Q: What does PBEsol+U+V give for SrFe2O4 (space group P21) (element: Fe)?
A: The average linear-response Hubbard U is 6.24 eV, the mean linear-response V (metal–ligand) is 1.47 eV and the d-orbital contribution to the valence band maximum from PBEsol+U+V is 15 %.

Q: What does PBEsol+U+V give for CoHf$_4$(AsO$_4$)$_6$ (space group R$\bar{3}$) (element: Co)?
A: The average linear-response Hubbard U is 7.85 eV, the mean linear-response V (metal–ligand) is 1.05 eV and the d-orbital contribution to the valence band maximum from PBEsol+U+V is 0.00 %.